Simulation summary

Li2Pd (10-10) surface [P6/mmm, #191], top layer Li, then Pd
functional: r²SCAN
outward relaxation of surface Li atoms relative to the slab center: 0.02 angstrom